First-principles data

Sc3MgO (Pm-3m) by PBEsol → ρel-ph (T = 300 K, lowest-resistivity direction) 24.22 μΩ·cm, resistivity anisotropy ρ_max/ρ_min 1.00, Ziman resistivity ρe-ph at T = 77 K 2.18 μΩ·cm, temperature coefficient of the phonon-limited resistivity at 300 K 0.402 % per K, Drude scattering time τ at 300 K 24.8 fs, plasma frequency (PBEsol) 2.86 eV